First-principles data

r²SCAN+rVV10 shifted to the HSE06 gap run on Pd(SO4)2 [No. 12] finished: refractive index at long wavelengths = 2.13, electronic permittivity = 4.52, refractive index at 589 nm = 2.31, birefringence at long wavelengths = 0.643, birefringence at 589 nm = 0.909, Abbe number = 6.8
r2SCAN run on MgS [No. 59] finished: electrons per atom (filled shells, S 3p) = 5.5, band centre from the valence band top (filled shells, S 3p) = -1.24 eV
r²SCAN+rVV10 run on C10H12N4O5S [No. 1] finished: shear modulus = 8.0 GPa, Young's modulus = 21.3 GPa, Poisson ratio = 0.32, density = 1.71 g/cm³, hydrostatic bulk modulus = 18.9 GPa, universal anisotropy index = 3.1
r2SCAN run on Dy5Mg24 [No. 217] finished: interband ε2 (0.5 eV) = 129, interband ε2 (0.75 eV) = 79, interband ε2 (1 eV) = 42, interband ε2 (1.25 eV) = 34, interband ε2 (1.5 eV) = 29, interband ε2 (2 eV) = 16
PBEsol run on ScNbRuIn [No. 99], ε_[100] = +0.8%, uniaxial finished: volume = 18 Å³ per atom
r²SCAN+rVV10 run on KFeSe2 [No. 15] finished: mean on site force constant (K) = 23 N/m, mean on site force constant (Fe) = 176 N/m, mean on site force constant (Se) = 107 N/m
r²SCAN+rVV10 and r²SCAN run on AuPS4 [No. 2] finished: electron Frohlich coupling = 0.430, electron polaron binding = 21 meV, electron polaron mass = 0.90 m_e, hole Frohlich coupling = 0.519, hole polaron binding = 26 meV, hole polaron mass = 1.4 m_e
r2SCAN run on Sc2CuSn6 [Cmmm] finished: elastic constant (C44) = 39.2 GPa, elastic constant (C55) = 43.9 GPa, elastic constant (C66) = 42.1 GPa
r2SCAN run on Sr3Au2Ge4 [No. 12] finished: interband ε2 (0.5 eV) = 22, interband ε2 (0.75 eV) = 31, interband ε2 (1 eV) = 22, interband ε2 (1.25 eV) = 18, interband ε2 (1.5 eV) = 14, interband ε2 (2 eV) = 14
r²SCAN+U run on CaCu3Ga2Ru2O12 [No. 12] finished: magnetisation = 0.17 T
r2SCAN run on Zr3NiRhCuAl3 [No. 174] finished: interband ε2 (3 eV) = 16, interband ε2 (5 eV) = 10
r2SCAN run on Na2Ba2UO2S4 [No. 2] finished: elastic constant (C24) = 10.3 GPa, elastic constant (C25) = 3.7 GPa, elastic constant (C26) = -6.2 GPa, elastic constant (C34) = -0.9 GPa, elastic constant (C35) = -7.4 GPa, elastic constant (C36) = -7.7 GPa
r²SCAN with spin–orbit coupling run on Bi2Cu2O2TeSe [P4mm], holes (remark: The undoped crystal's own electrons and holes change the coefficient by 10 μV/K or more up to 10²⁰ per cm³ at 300 K, up to 10²⁰ at 600 K and up to 10²¹ at 900 K, and the second set's often at heavier doping and lower temperature too. Those values, of which some even have their sign reversed, hang on the gap, and on giving electrons and holes the same relaxation time. r2SCAN can close a real gap. HSE06 gives these bands a gap of 0.24 eV) finished: Seebeck coefficient at 300 K (doping 1e+18 per cm³) = 24 μV/K, Seebeck coefficient at 300 K (doping 1e+19 per cm³) = 66 μV/K, Seebeck coefficient at 300 K (doping 1e+20 per cm³) = 206 μV/K, Seebeck coefficient at 300 K (doping 1e+21 per cm³) = 72 μV/K
r²SCAN+rVV10 run on cubic Mg2Si(111)/rhombohedral InGaZnO4(11-20) finished: work of separation = 1.78 J/m², shortest distance across = 1.95 Å, interface dipole = -1.13 eV
r2SCAN run on Sc5Ti3N8 [R-3m] finished: vibrational free energy (50 K) = 73 meV/atom, vibrational free energy (100 K) = 73 meV/atom, vibrational free energy (200 K) = 67 meV/atom, vibrational free energy (298 K) = 56 meV/atom, vibrational free energy (600 K) = -15 meV/atom, vibrational free energy (1000 K) = -163 meV/atom
r²SCAN+rVV10 run on Sn2TeS2 [Ama2] finished: formation energy = -0.3 eV per atom
r²SCAN+rVV10 run on La4RhIrTe2 [No. 10] finished: unscreened plasma energy of free electrons = 3.57 eV, least unscreened plasma energy over polarisations = 3.43 eV, lowest plasmon = 12.17 eV, sunlight absorbed by an opaque piece = 60 %, daylight through a 10 nm film = 35 %, width of hyperbolic range = 0.00 eV
r2SCAN run on Cu3In2(PO4)4 [No. 14], T = 600 K finished: frequency below which heat is carried (50%) = 50 cm-1, frequency below which heat is carried (90%) = 110 cm-1
r2SCAN run on Ba4ScWReO12 [No. 160] finished: mean Bader basin volume (Ba) = 21.7 Å³, mean Bader basin volume (Sc) = 8.3 Å³, mean Bader basin volume (W) = 8.6 Å³, mean Bader basin volume (Re) = 8.6 Å³, mean Bader basin volume (O) = 13.0 Å³
r²SCAN+rVV10 run on orthorhombic RuAl2(001)/cubic PbS(110) finished: work of separation = 1.41 J/m², shortest distance across = 2.37 Å
r2SCAN run on Mg14NiGa [Amm2] finished: mean Bader basin volume (Mg) = 13.4 Å³, mean Bader basin volume (Ni) = 47.8 Å³, mean Bader basin volume (Ga) = 43.6 Å³
r²SCAN with HSE06 band edges run on CaPdP2O7 [No. 74], C_O, Wyckoff position 16j (0.22, 0.14, 0.44) (remark: further charges may be stable) finished: unpaired electrons (charge 0) = 0.00, unpaired electrons (charge -1) = 1
HSE06 run on amorphous Nb2O5, electrons trapped by the film itself, mean over sites (remark: this method failed its lab check; a learned potential made the glass) finished: transition level above valence band (0/-1) = 3.94 eV, transition level below conduction band (0/-1) = 0.37 eV, transition level above valence band (-1/-2) = 4.03 eV, transition level below conduction band (-1/-2) = 0.28 eV, transition level above valence band (0/-2) = 3.99 eV, transition level below conduction band (0/-2) = 0.33 eV
HSE06 run on Fe3As2 [No. 164], cell parameters taken from Ru3As2 finished: magnetic moment = 1.8 μB per atom